Calculations on F on O's site next to Ge on Al's site in α-Al2O3 (space group R-3c) with HSE06 hybrid DFT (remark: shallow levels aren't counted) yield a maximum stable charge of 2 e.
Calculations on a C–As defect pair (C_{O}–As_{Si}) in alpha-quartz silica (space group #154) with HSE06 hybrid DFT (remark: As_Si–C_O(+4) may not be converged; As_Si–C_O can rearrange into a lower defect; the host may rearrange around As_Si–C_O(+4); shallow levels aren't counted) yield a maximum stable charge of 4 e.
With HSE06 hybrid DFT, we obtain for Mg substituting for B (Mg_{B}) in cubic boron nitride (remark: shallow levels aren't counted) a maximum stable charge of 1 e and a lower limit of the stable charge-state range of -1 e.
With HSE06 hybrid DFT, we obtain for F substituting for O (F_{O}) in rutile (titanium dioxide) (remark: sensitive to the host's soft mode; shallow levels aren't counted) a maximum stable charge of 1 e and a lower limit of the stable charge-state range of 0 e.
With HSE06 hybrid DFT, we obtain for a vacancy–In defect pair (v_{Zn}–In_{Zn}) in zinc oxide (remark: shallow levels aren't counted) a maximum stable charge of 1 e and a lower limit of the stable charge-state range of -1 e.
Calculations on a vacancy–Nb defect pair (v_{O}–Nb_{Zr}) in monoclinic zirconia with HSE06 hybrid DFT (remark: shallow levels aren't counted) yield a maximum stable charge of 3 e and a lower limit of the stable charge-state range of -3 e.
Calculations on Pt on Si's site next to Se on Si's site in diamond cubic Si (space group Fd-3m) with HSE06 hybrid DFT (remark: shallow levels aren't counted) yield a maximum stable charge of 2 e and a lower limit of the stable charge-state range of 0 e.
With HSE06 hybrid DFT, we obtain for C on O's site in monoclinic HfO2 (space group P21/c) (remark: the host may rearrange around C_O(+6); C_O(+6) may not be converged; shallow levels aren't counted) a maximum stable charge of 6 e.